Task: estimate the DFT (r2SCAN) result for VFe2Rh (space group I4/mmm) (remark: doubtful).
Answer: conventional cell volume (Z = 2) 103.1 Å³ and volume per atom 12.89 Å³